Computed values

| Formula | Space group | Case | Functional | Result |
|---|---|---|---|---|
| Ga$_{2}$Al$_{2}$P$_{3}$Sb | C2 | - | BEEF-vdW | lowest Γ-point phonon frequency excluding acoustic modes (imaginary reported as negative) 90.00 cm-1 |
| ordered Cd$_{0.75}$Zn$_{0.25}$Te | Pmm2 | - | PBEsol | lowest Γ-point phonon frequency excluding acoustic modes (imaginary reported as negative) 32.36 cm-1 |
| Rb$_{2}$PdF$_{5}$ | P4/mmm | (100) biaxial strain, ε = -2.4% | SevenNet-l3i5 (machine-learned potential) | lowest Γ-point phonon frequency excluding acoustic modes (imaginary reported as negative) 50.53 cm-1 |
| RbSbTe2 | R3m | - | vdW-DF2 | lowest Γ-point phonon frequency excluding acoustic modes (imaginary reported as negative) 46.52 cm-1 |
| RbKAuAs | P2$_{1}$/m | lattice fixed to that of RbKAgAs | r2SCAN | lowest Γ-point phonon frequency excluding acoustic modes (imaginary reported as negative) 43.86 cm-1 |
| SrCaPd$_{2}$Si$_{2}$ | P4mm | - | PBEsol | lowest Γ-point phonon frequency excluding acoustic modes (imaginary reported as negative) 93.47 cm-1; e-ph resistivity at 300 K (I ∥ ab) 29.19 μΩ cm; phonon-limited resistivity along the c axis at 300 K 75.66 μΩ cm; electron-phonon coupling parameter 0.553; electron mean free path at 300 K 4.597 nm |
| Ti3Pt | Pm-3n | +2% biaxial strain in the (111) plane | PBEsol | lowest Γ-point phonon frequency excluding acoustic modes (imaginary reported as negative) 112.0 cm-1 |
| ZrIr$_{2}$Zn | P4/mmm | (110) biaxial strain, ε = -1.5% | HSE06 | lowest Γ-point phonon frequency excluding acoustic modes (imaginary reported as negative) 131.9 cm-1 |